compound & space group & theory & result \\
\hline
Y2CICl & P3m1 & rev-vdW-DF2 & volume 24.2 Å³/atom \\
hexagonal intermetallic MgNi$_6$Sn & No. 187 & r²SCAN & bulk modulus 162 GPa \\
triclinic Si$_4$S$_7$O & No. 1 & HSEsol & theoretical band gap 3.56 eV \\
trigonal intermetallic Y$_2$Pd$_4$AlSn & No. 164 & r²SCAN & formation energy -0.92 eV/atom \\